DFT results

- Σ5(310) Cu bicrystal with B and Ti at the boundary: PBE grain boundary energy (GBE) -1.07 J/m², energy of segregation -1.26 eV per solute, segregation energy of the least favorably bound solute -1.19 eV, e_GB 1.11 Å
- Pd Σ11(113) with Y: PBE grain boundary energy (GBE) 0.188 J/m², energy of segregation -0.285 eV per solute, segregation energy of the least favorably bound solute -0.285 eV, e_GB 0.730 Å